Simulation summary

When CB electrons in Ca5Ga6O14 (Cmc2_1, no. 36) is calculated with r²SCAN + spin-orbit coupling, the maximum PF/τ at room temperature is 2.6 ×10¹⁰ W/(m K² s), the maximum PF/τ at 600 K is 7.2 ×10¹⁰ W/(m K² s) and the maximum PF/τ at 900 K is 13 ×10¹⁰ W/(m K² s).
We ran r2SCAN meta-GGA on KBiCu2S3 (P-1, no. 2) and found that its me* is 1.80 mₑ.
We ran DFT (PBEsol) on ScHfN2 (P6_3/mmc, no. 194) (remark: without LO-TO splitting) and found that its highest Γ-point phonon frequency is 622 cm^-1.
When CaCuScTeSe2 (Cmcm, no. 63) is calculated with r2SCAN meta-GGA, the ε∞ is 8.59, the ionic dielectric constant is 11.9, the optical refractive index is 2.93, the refractive index anisotropy (Δn) is 0.456, the reflectance R (hν < Eg) is 0.241 and the high-frequency polarizability α∞ is 24.5 Å³ per formula unit.
When Ga2AlP2As (P-3m1, no. 164) (at 1.5 GPa) is calculated with DFT (PBEsol), the relative change in volume ΔV/V0 is -1.524 %.
We ran vdW-DF on HgP2 (P6_3/mmc, no. 194) (at 2 GPa) (remark: doubtful: it relaxed to a cell whose proportions differ from the given one's by over 8%) and found that its lowest zone-center optical phonon frequency (negative if imaginary) is 17.28 cm^-1.
We ran r2SCAN meta-GGA on Ca2YAg3 (P4/mmm) and found that its Im ε_inter at ħω = 0.5 eV is 84, its Im ε_inter at ħω = 0.75 eV is 37, its Im ε_inter at ħω = 1 eV is 15, its Im ε_inter at ħω = 1.25 eV is 8.1, its Im ε_inter at ħω = 1.5 eV is 6.5 and its Im ε_inter at ħω = 2 eV is 6.7.
We ran r2SCAN meta-GGA on Y4AgSi3As2(20-25) (R-3m, no. 166) and found that its surface energy σ is 0.93 J m-2.
We ran HSE06 hybrid DFT on the inner-shell 2p3/2 electrons of S atoms in ordered RuSe0.5S1.5 (P2_1, no. 4) and found that its electron binding energy with the valence band edge Ev taken as zero is 161.43 eV.
When Sr2GaSn6 (Amm2, no. 38) is calculated with r2SCAN meta-GGA, the formation energy from the elements is -0.31 eV atom⁻¹.
When Sr3Pt8Ge (R3m, no. 160) is calculated with r2SCAN meta-GGA, the spectral reflectance R(λ) at 450 nm is 53 %, the spectral reflectance R(λ) at 550 nm is 53 %, the spectral reflectance R(λ) at 633 nm is 54 % and the spectral reflectance R(λ) at 650 nm is 54 %.
We ran r²SCAN+U on Ba2CuZnCr2F14 (C2/c) and found that its formation energy from the elements is -3.18 eV atom⁻¹.
We ran r²SCAN+rVV10 on PdSbTe (P21/c) and found that its number of electrons in occupied 4d states per Pd atom is 9.2, its Pd 4d-band center vs. EF (occupied states) is -3.86 eV, its number of electrons in occupied 5s states per Sb atom is 1.8, its Sb 5s-band center vs. EF (occupied states) is -9.45 eV, its number of electrons in occupied 5p states per Sb atom is 3.1 and its Sb 5p-band center vs. EF (occupied states) is -3.61 eV.
We ran r2SCAN meta-GGA on Sr4CaAu2O8 (I4/mmm, no. 139) and found that its distance to the convex hull is 42 meV atom⁻¹, its cohesive energy (E_coh) is 4.77 eV atom⁻¹, its mass per unit volume is 6.91 g/cm3 and its formation energy with SOC is -2.195 eV atom⁻¹.
We ran DFT (PBEsol) on ruthenium(0001) (R-3m, no. 166) (4.3-Å-thick slab) and found that its average DOS within approximately ±0.2 eV of the Fermi level is 1.360 states/eV per atom.
We ran SCAN+rVV10 on rhombohedral Al4C3 (R-3m) (+1.5% biaxial strain in the (11-20) plane, other dimensions held) and found that its calculated minimum direct energy gap is 2.272 eV.
We ran DD-RSH-CAM on Sb on the Sn site (Sb_Sn) in TiSn3O8 (Immm, no. 71) (Wyck. 2b, frac. coords. 0 0.5 0.5) (remark: further charges may be stable) and found that its (+/0) donor level above the valence band is 3.57 eV and its (+/0) donor level below the conduction band is 1.34 eV.
We ran r2SCAN meta-GGA on F interstitial at the TiN(001)/Si(001) interface (1.35×10¹⁴/cm²) (remark: the contact is strongly strained; an idealized interface; this method failed its lab check) and found that its interstitial energy in the silicon interior with respect to the main interface site is 2.57 eV, its energy at an interstitial site in the interface with respect to the main interfacial site is 0.00 eV and its interstitial energy in the TiN interior with respect to the main interface site is 5.52 eV.
When Cu2TiO4 (C2/c, no. 15) is calculated with r2SCAN meta-GGA, the mass per unit volume is 5.29 g/cm3, the decomposition energy (negative if stable) is 197 meV atom⁻¹ and the cohesive energy (E_coh) is 5.07 eV atom⁻¹.
When KPbHgCl5 (C2/c, no. 15) is calculated with r²SCAN+rVV10, the average partial charge on potassium by Bader partitioning is 0.88 e, the average partial charge on lead by Bader partitioning is 1.34 e, the average partial charge on mercury by Bader partitioning is 0.90 e and the average partial charge on chlorine by Bader partitioning is -0.62 e.
We ran r2SCAN meta-GGA on Ca4Ir8As7(100) (P2_1/m, no. 11) (outermost layer Ca, subsurface As) and found that its work function φ is 3.40 eV.
We ran HSE06 + spin-orbit coupling on CB electrons in HfVO4F (C2/m, no. 12) and found that its Seebeck coefficient at room temperature and a carrier concentration of 1e+18 cm⁻³ is -559 μV/K, its Seebeck coefficient at room temperature and a carrier concentration of 1e+19 cm⁻³ is -362 μV/K, its Seebeck coefficient at room temperature and a carrier concentration of 1e+20 cm⁻³ is -176 μV/K and its Seebeck coefficient at room temperature and a carrier concentration of 1e+21 cm⁻³ is -49 μV/K.
We ran r2SCAN meta-GGA on ScCu (Pnma, no. 62) and found that its spectral extent of optical hyperbolicity is 0.00 eV and its average interband ε₂ between 800 and 2500 nm is 40.
When the Mo (110)/Ag2BaSnSe4 (100) interface is calculated with r²SCAN+rVV10, the shortest nearest-neighbor distance across the interface is 2.55 Å and the potential step due to the interface dipole is -0.34 eV.